First-principles data

Al5CuS8 thiospinel(110) surface, terminated by S (out of AlS2), with AlS (out of AlS2) and CuAl3S4 beneath | r2SCAN | outward relaxation of surface S atoms relative to the slab center 0.03 angstrom
Mg3LaAs3 (P63/mmc, #194), n-type conduction | r²SCAN + spin-orbit coupling (remark: The undoped crystal's own electrons and holes change the coefficient by 10 μV/K or more up to 10¹⁸ per cm³ at 900 K, and the second set's often at heavier doping and lower temperature too. Those values hang on the gap, and on giving electrons and holes the same relaxation time. r2SCAN usually makes a gap too narrow. HSE06 gives these bands a gap of 1.20 eV) | 300 K Seebeck coefficient when doped to 1e+18 carriers per cubic centimeter -538 uV/K | 300 K Seebeck coefficient when doped to 1e+19 carriers per cubic centimeter -341 uV/K | 300 K Seebeck coefficient when doped to 1e+20 carriers per cubic centimeter -161 uV/K | 300 K Seebeck coefficient when doped to 1e+21 carriers per cubic centimeter -43 uV/K
Ag4FeSc5 (P4/mmm, #123) | PBEsol | second-order elastic constant C33 123.5 GPa | second-order elastic constant C44 43.87 GPa | Hill-averaged Poisson ratio 0.340 | longitudinal acoustic velocity (polycrystalline average) 4.731 km/s | transverse elastic wave velocity in the polycrystal 2.331 km/s | Θ_D (elastic) 295.8 K
SnZnSbP (Cc, #9) | r²SCAN + spin-orbit coupling (remark: The undoped crystal's own electrons and holes change the coefficient by 10 μV/K or more up to 10¹⁸ per cm³ at 600 K and up to 10¹⁹ at 900 K, and the second set's often at heavier doping and lower temperature too. Those values hang on the gap, and on giving electrons and holes the same relaxation time. r2SCAN usually makes a gap too narrow. HSE06 gives these bands a gap of 0.91 eV) | S_undoped(300 K) with DOS scattering -736 uV/K | S_undoped(600 K) with DOS scattering -313 uV/K | S_undoped(900 K) with DOS scattering -171 uV/K
Sb4SeTe5 (Imm2) | r2SCAN (remark: doubtful: the cells may differ in a second way, such as a distortion that only some of them made, so their differences needn't come from the stated change) | N(E) within ~0.4 eV of E_F 0.562 states/eV per atom
MgTiO3(0001) with a Ta(110) overlayer | r²SCAN+rVV10 with HSE06 band edges | n-type Schottky barrier height 0.48 eV
CuErPbSe3 (Pnma, #62) | r2SCAN | average self-force constant of Pb 33 N/m | average self-force constant of Er 111 N/m | average self-force constant of Cu 56 N/m | average self-force constant of Se 93 N/m
BiVO4 (C2) | r2SCAN | heat of formation -2.1 eV/atom
GaIn4Pd (I41/amd, #141) | r2SCAN | partial DOS of Pd 4d states at E_F per eV and Pd atom 0.16 | partial DOS of In 5s states at E_F per eV and In atom 0.11 | partial DOS of In 5p states at E_F per eV and In atom 0.26 | partial DOS of Ga 4s states at E_F per eV and Ga atom 0.047 | partial DOS of Ga 4p states at E_F per eV and Ga atom 0.28
InZrHf2C (P4/mmm, #123) | r2SCAN | Im ε_inter at ħω = 0.5 eV 9.9 | Im ε_inter at ħω = 0.75 eV 19 | Im ε_inter at ħω = 1 eV 19 | Im ε_inter at ħω = 1.25 eV 16 | Im ε_inter at ħω = 1.5 eV 14 | Im ε_inter at ħω = 2 eV 13
Al2SbP (P-4m2, #115) | r²SCAN + spin-orbit coupling (remark: The undoped crystal's own electrons and holes change the coefficient by 10 μV/K or more up to 10¹⁸ per cm³ at 900 K, and the second set's often at heavier doping and lower temperature too. Those values hang on the gap, and on giving electrons and holes the same relaxation time. r2SCAN usually makes a gap too narrow. HSE06 gives these bands a gap of 1.05 eV) | S_undoped(600 K) with DOS scattering -178 uV/K | S_undoped(900 K) with DOS scattering -221 uV/K
SnGa2In (Cmcm, #63) | r2SCAN | volume per atom 23 Å³/atom
CrTl2NaCl6(11-20) surface (P-3m1, #164), 13.8 Å thick film | HSE06 | calculated band gap 3.9 eV
Sn3Al2Ag2GeS8 (P21, #4) | r²SCAN+rVV10 | density 4.34 g/cm³ | formation energy ΔE_cp relative to the most competing phases 48 meV/atom | cohesive energy per atom 3.94 eV/atom
AuScGe (F-43m, #216) | r2SCAN | a 6.235 angstrom | density 8.621 g/cm³ | mean nearest-neighbour distance 2.700 angstrom | avg. distance from Ge to its 4 NNs 2.700 angstrom
Ir3Rh2Y2B4 (Fmmm, #69) | r2SCAN | shear modulus G 111 GPa | Young's modulus (Y) 284 GPa | Poisson's ratio σ 0.28 | density 11.1 g/cm³ | incompressibility K 218 GPa | universal anisotropic index 0.25